NaNCO (Cmcm, No. 63) by rVV10 => cell volume V 224.6 Å³, number of atoms in the cell 16
tetragonal scheelite lutetium niobate by PET-OMAD-S (machine-learned potential) => cell volume V (24 atoms) 283.4 Å³, volume per atom 11.81 Å³
ordered Ga0.5Al0.5Sb (P-4m2, No. 115) by PET-MAD-S 1.6 (machine-learned potential) => cell volume V 117.0 Å³, number of atoms in the cell 4
BaSrHfNbO6 (P42/mmc, No. 131) by MACE-MPA-0 (machine-learned potential) => cell volume V (Z = 2) 285.8 Å³, volume per atom 14.29 Å³
Fe (Fm-3m) by optB88-vdW (remark: doubtful) => cell volume V 40.96 Å³, number of atoms in the cell 4
alpha-Al2O3 (R-3c) by PBE0 => cell volume V (hexagonal axes, 30 atoms) 253.8 Å³
Mg3CdZn2O6 (P3m1, No. 156) by DFT-r2SCAN => cell volume V 150.0 Å³, number of atoms in the cell 12
LaCo2NiB2 (Cmmm, No. 65) by DFT-PBEsol => cell volume V (Z = 2) 134.2 Å³